We ran GGA-PBEsol on Ge2C (I-4m2) and found that its unit cell volume is 181.2 Å³ and its number of formula units Z is 4.
We ran r²SCAN on orthorhombic Cu2FeSe4Si (No. 42) (remark: not the ground state) and found that its unit cell volume is 673.8 Å³ and its number of atoms in the cell is 32.
When hexagonal NaSbZn (No. 194) is calculated with r²SCAN+rVV10, the unit cell volume is 151.0 Å³, the number of formula units Z is 2 and the volume per atom is 25.17 Å³.
When hexagonal Si4TaW (No. 180) is calculated with r²SCAN, the unit cell volume (Z = 6) is 498.6 Å³.
When orthorhombic Cu2F6Ga (No. 58) is calculated with r²SCAN+U, the unit cell volume (Z = 2) is 226.1 Å³.
When monoclinic AgCo5Se8 (No. 8) is calculated with r²SCAN, the unit cell volume (28 atoms) is 510.4 Å³.
We ran LDA on cubic Ag3O4Sb (No. 218) and found that its unit cell volume is 230.3 Å³ and its number of formula units Z is 2.
When trigonal Bi4S3Sb2 (No. 164) is calculated with r²SCAN+D3(BJ), the unit cell volume is 255.2 Å³ and the number of atoms in the cell is 9.
When trigonal Al8CuTiW2 (No. 149) is calculated with EAM (force field) (remark: doubtful: it relaxed to a cell whose proportions differ from the given one's by over 8%), the unit cell volume (Z = 1) is 198.9 Å³.
When tetragonal As2Cu6Gd2P3 (No. 139) is calculated with PBE+U, the unit cell volume is 424.8 Å³ and the number of atoms in the cell is 26.
When hexagonal AlN3Nb4 (No. 194) is calculated with GGA-PBEsol, the unit cell volume (16 atoms) is 195.3 Å³.
When rhombohedral CaClNSr (No. 166) is calculated with revTPSS, the unit cell volume (hexagonal axes, 24 atoms) is 506.8 Å³.
We ran RPBE on cubic I3PbRb (No. 221) and found that its unit cell volume is 278.1 Å³ and its number of formula units Z is 1.
We ran WC on luzonite Al0.25Ga0.75As and found that its unit cell volume is 184.0 Å³ and its number of atoms in the cell is 8.
We ran AM05 on zinc-blende GaSb (F-43m) and found that its unit cell volume is 234.0 Å³, its number of formula units Z is 4 and its volume per atom is 29.25 Å³.
When Ce2Ni2Cd (P4/mbm) is calculated with GGA-PBE, the unit cell volume (Z = 2) is 206.8 Å³.
We ran GGA-PBEsol on tetragonal AlIn2Se4 (No. 113) and found that its unit cell volume (14 atoms) is 387.9 Å³ and its volume per atom is 27.71 Å³.
We ran r²SCAN+U+rVV10 on monoclinic Cl4V (No. 10) and found that its unit cell volume is 116.1 Å³ and its number of formula units Z is 1.
We ran GGA-PBEsol on HfZrO4 (P21) and found that its unit cell volume is 138.2 Å³ and its number of atoms in the cell is 12.
We ran SevenNet-0+D3(BJ) (machine-learned potential) on orthorhombic Be2Hg2MgTe5 (No. 44) and found that its unit cell volume is 574.9 Å³, its number of formula units Z is 2 and its volume per atom is 28.74 Å³.
When ThCm2O5 (R-3m) is calculated with r²SCAN, the unit cell volume (hexagonal axes, 24 atoms) is 357.6 Å³.
We ran PET-MAD-S 1.6 (machine-learned potential) on tetragonal BiCuFSr (No. 129) and found that its unit cell volume (Z = 2) is 174.2 Å³ and its volume per atom is 21.77 Å³.
When monoclinic GaInSTe2 (No. 8) is calculated with r²SCAN+D3(BJ), the unit cell volume (20 atoms) is 577.3 Å³ and the volume per atom is 28.86 Å³.
When tetragonal Co2FeNPd (No. 123) is calculated with MACE-MPA-0 (machine-learned potential), the unit cell volume (Z = 1) is 54.13 Å³.
We ran GGA-PBEsol on LiCuS (P42/mmc) and found that its unit cell volume (Z = 2) is 83.64 Å³ and its volume per atom is 13.94 Å³.
We ran r²SCAN on orthorhombic Al2MgNi (No. 63) and found that its unit cell volume (16 atoms) is 248.8 Å³.
We ran r²SCAN on PtF4 (Fdd2) and found that its unit cell volume (40 atoms) is 509.7 Å³.
When triclinic Co3Fe (No. 2) is calculated with r²SCAN, the unit cell volume (Z = 2) is 89.44 Å³ and the volume per atom is 11.18 Å³.
We ran PBEsol+D3 on rhombohedral SSb4Se7Si (No. 160) and found that its unit cell volume (hexagonal axes) is 1049 Å³ and its number of formula units Z is 3.
We ran LDA on rhombohedral Al2NP (No. 160) and found that its unit cell volume (hexagonal axes, Z = 3) is 175.5 Å³ and its volume per atom is 14.62 Å³.
When beta-tin Si is calculated with AM05, the unit cell volume is 59.83 Å³ and the number of atoms in the cell is 4.
We ran GGA-PBE on epsilon-TiH2 (I4/mmm) and found that its unit cell volume is 43.18 Å³, its number of atoms in the cell is 6 and its volume per atom is 7.196 Å³.